Calculated properties

Calculations on oP10-iron tetraboride with DFT-r2SCAN (remark: without LO-TO splitting) yield a highest Γ-point phonon frequency of 949 cm-1. With r2SCAN+D3(BJ), we obtain for argon in Pm-3n (remark: without LO-TO splitting) a highest Γ-point phonon frequency of 106 cm-1.